First-principles data

Calculations on La2O3 (lanthanum oxide) (R-3, #148) with hybrid DFT (HSE06) (remark: doubtful: it includes the strain energy of another functional's geometry) yield a relative energy E_rel (reference: P-3m1 structure) of 82.37 meV per atom.